Task: estimate the OFR2 result for InAgSb in P4/nmm.
Answer: unit cell volume (6 atoms) 148.4 Å³

Task: estimate the DFT-r2SCAN result for Al2Ni5 in Cccm.
Answer: unit cell volume 320.9 Å³, number of atoms in the cell 28 and volume per atom 11.46 Å³

Q: What does DFT-PBEsol give for Cu2Mg2Ba3As4 in P-3m1?
A: The unit cell volume is 276.5 Å³, the number of atoms in the cell is 11 and the volume per atom is 25.13 Å³.

Task: estimate the DFT-r2SCAN result for MgZnGe2As4 in I-4.
Answer: unit cell volume 377.8 Å³ and number of atoms in the cell 16

Q: What does vdW-DF-cx give for MoWN2 in P3m1?
A: The unit cell volume is 46.36 Å³ and the number of formula units Z is 1.

Task: estimate the r2SCAN+D4 result for AlCuP2S6 in R3.
Answer: unit cell volume (hexagonal axes, Z = 3) 595.5 Å³

Q: What does r2SCAN+rVV10 give for OsTeS in P213?
A: The unit cell volume is 220.1 Å³ and the number of formula units Z is 4.

Task: estimate the DFT-r2SCAN result for TaCuO2F2 in Cmcm.
Answer: unit cell volume 314.6 Å³ and number of formula units Z 4

Q: What does DFT-r2SCAN give for SnEu2Cl6 in P-62m?
A: The unit cell volume (9 atoms) is 222.0 Å³.

Task: estimate the r2SCAN+SOC result for Ag2MgSr3 in P4/mmm.
Answer: unit cell volume 191.6 Å³ and number of formula units Z 1

Task: estimate the DFT-PBEsol result for Cu2MnF6 in C2/m.
Answer: unit cell volume (18 atoms) 201.1 Å³ and volume per atom 11.17 Å³

Q: What does HSEsol give for CuIr2Y2 in Immm?
A: The unit cell volume is 189.9 Å³ and the number of atoms in the cell is 10.